Zr2S (P63/mmc)
functional: GGA-PBEsol
remark: without LO-TO splitting
ω_max(Γ): 330 cm-1

ZnCu7 (Fm-3m, No. 225)
functional: GGA-PBEsol
remark: without LO-TO splitting
ω_max(Γ): 258 cm-1

Tl5Te2Cl (I4/mcm, No. 140)
functional: r2SCAN+rVV10
remark: has imaginary modes; without LO-TO splitting
ω_max(Γ): 138 cm-1

Rb2CsNbSe4 (I-42m, No. 121)
functional: GGA-PBEsol
remark: without LO-TO splitting
ω_max(Γ): 314 cm-1

TaNi5 (Cmmm, No. 65)
functional: GGA-PBEsol
remark: without LO-TO splitting
ω_max(Γ): 278 cm-1

Al4CO4 (Cmc21)
functional: r²SCAN
remark: without LO-TO splitting
ω_max(Γ): 919 cm-1

KCdCl3 (Pnma, No. 62)
functional: r2SCAN+rVV10
remark: without LO-TO splitting
ω_max(Γ): 262 cm-1

In5Al2P4As3 (R3m, No. 160), biaxially strained by +2.4% in the (0001) plane, cell otherwise fixed
functional: HSE
remark: without LO-TO splitting
ω_max(Γ): 426 cm-1